First-principles data

Formula, Symmetry, System, Method, Distance from ruthenium to the furthest atom in its first coordination sphere [Å], ε⊥ (normal to the (001) plane) [%]
monoclinic Al₃Cu₃Ru₄, Cm, +1.6% biaxial strain in the (001) plane, r2SCAN, 2.936, -2.013